BaYCuFeO5 in P4mm by r²SCAN+U → E above hull 0.0 meV atom⁻¹, density ρ 6.10 g/cc
Sr₂CaPbSe₄ in #10 by r²SCAN shifted to the HSE06 gap with spin–orbit coupling → calculated onset–gap separation (E_onset − E_gap) 0.05 eV, threshold energy for direct absorption of 10 per micrometer 3.09 eV, direct contribution to the absorption coefficient at 589 nm 0.00 per μm, maximum theoretical PV efficiency for a 0.5-micrometer-thick absorber (direct absorption only) 10.4 %
delafossite AgScO₂, chlorine dopant on an oxygen site (ClO), in equilibrium with the phases into which the crystal would decompose by r²SCAN with HSE06 band edges (remark: further charges may be stable) → formation energy (charge -1, Fermi level at VBM) 7.33 eV
Li₂RbPS₄ in #121 by PBEsol → static relative permittivity 7.5
C₉H₁₁BO₄ in #2 by r²SCAN+rVV10 → effective mass of electrons at an angle of 5° to the crystallographic a axis 2.3 mₑ, effective electron mass at 7° to the [011̄] direction 7.0 mₑ, effective electron mass at 15° to the [011] direction 22 mₑ
Ba₃Au₂P₄ in #12 by r²SCAN+rVV10 → nearest-neighbour P–P distance 2.29 Å, first-neighbor distance r(Au–P) 2.46 Å, first-neighbor distance r(Ba–P) 3.22 Å
MgTiCoPt in #216 by r2SCAN → magnitude of the Co spin magnetic moment with spin-orbit coupling 1.57 Bohr magnetons
monoclinic WO3 in P21/c, -3% uniaxial strain along [100] by PET-OMat-S (machine-learned potential) (remark: without LO-TO splitting) → highest phonon wavenumber at q = 0 (without LO–TO splitting) 1009 cm^-1
InBiO₄ in #65 by HSE06 → calculated energy gap 0.74 eV
Zr₃Fe₈Al in #156 by r2SCAN → Zr 4d PDOS at EF (states/eV/Zr atom) 0.37, Fe 3d PDOS at EF (states/eV/Fe atom) 0.40, Al 3p PDOS at EF (states/eV/Al atom) 0.27
CoV5(PO4)6 in P1 by r²SCAN+U → elastic modulus c44 54.7 GPa, elastic modulus c55 48.2 GPa, elastic modulus c66 46.3 GPa, elastic modulus c14 9.0 GPa, elastic modulus c15 -14.7 GPa, elastic modulus c16 -4.8 GPa
sodium pentasulfide (Na₂S₅) in #62 by HSE06 → calculated smallest direct band-gap energy Eg,dir 2.80 eV, calculated band gap in the presence of spin-orbit coupling 2.80 eV